Simulation summary

DFT-r2SCAN predicts that Ga4PAsSb2 (Amm2, no. 38) has a unit cell volume (16 atoms) of 400.1 Å³.
DFT-PBEsol gives CrPd3Pt (Cm) a unit cell volume (Z = 2) of 143.2 Å³.
DFT-r2SCAN predicts that RaBaCu4As4 (P4mm, no. 99) has a unit cell volume of 204.5 Å³, a number of formula units Z of 1 and a volume per atom of 20.45 Å³.
DFT-PBE gives BaAlSi (P-6m2, no. 187) a unit cell volume of 83.62 Å³ and a number of atoms in the cell of 3.
DFT-r2SCAN predicts that Ag2MgSnS4 (I-4) has a unit cell volume of 382.4 Å³ and a number of atoms in the cell of 16.
DFT (LDA) predicts that Sn2PbSi3Ge6 (Cm, no. 8) has a unit cell volume (Z = 2) of 574.6 Å³ and a volume per atom of 23.94 Å³.
PET-MAD-S 1.6 (machine-learned potential) gives Cu2ZnGeSTe3 (Cm, no. 8) a unit cell volume of 397.4 Å³ and a number of atoms in the cell of 16.
DFT-PBEsol gives Ti4C3 (R-3m) a unit cell volume (hexagonal axes) of 236.0 Å³, a number of atoms in the cell of 21 and a volume per atom of 11.24 Å³.